Calculated properties

- Ti$_2$O$_2$N in C2/m, monoclinic: DFT-r2SCAN energy above competing phases 29 meV/atom, states at Fermi level 0.28 per eV per atom